| crystal | space group | method | energy at which direct absorption first reaches 1 per micrometre [eV] | theoretical offset of the absorption onset above the band gap [eV] | energy at which direct absorption first reaches 10 per micrometre [eV] | coefficient of direct absorption for 589 nm light [per μm] | ideal solar conversion efficiency of a 0.5 micron thick PV cell without phonon-assisted absorption [%] |
|---|---|---|---|---|---|---|---|
| rhombohedral MnTe6O13 | No. 148 | r2SCAN+U shifted to the HSE06 gap | 3.61 | 0.08 | 4.46 | 0.00 | 0.9 |